Crystal & Space group & Functional & Remark & Result \\
\hline
LiRh$_{2}$Ge & #225 & DFT-PBEsol & - & net magnetic moment 0.00 μB per formula unit \\
PtNi$_{2}$ & #139 & rev-vdW-DF2 & - & magnetic moment 1.56 μB per formula unit \\
Ta$_{2}$Se & #129 & DFT-r2SCAN & - & total magnetic moment 0.00 μB per formula unit \\
TaNbRe$_{2}$ & #225 & DFT-r2SCAN & - & total magnetic moment per formula unit 0.00 μB \\
Ba$_{4}$Lu$_{6}$O$_{13}$ & #45 & DFT-r2SCAN & - & total magnetic moment 0.00 μB per formula unit \\
WV$_{3}$O$_{8}$ & #47 & DFT-PBEsol & another spin order may be lower & total spin moment per formula unit 4.02 μB \\
V5Si2P2 & Cmce & DFT-PBEsol & - & total spin moment per formula unit 0.00 μB \\
AgGaSi$_{2}$P$_{4}$ & #6 & HSEsol & - & magnetic moment 0.00 μB per formula unit \\
Rb$_{2}$RuBr$_{2}$F$_{4}$ & #2 & DFT-r2SCAN & - & total magnetic moment 0.00 μB per formula unit \\
RuIr & Cmmm & DFT-PBE & another spin order may be lower & net moment 0.88 μB/formula unit \\
Ag$_{2}$FeSnS$_{4}$ & #121 & DFT-r2SCAN & - & total magnetic moment per formula unit 0.00 μB \\
Nd$_{2}$MnTe$_{7}$ & #63 & r2SCAN+rVV10 & 4f moments left out & net moment per formula unit 0.00 μB \\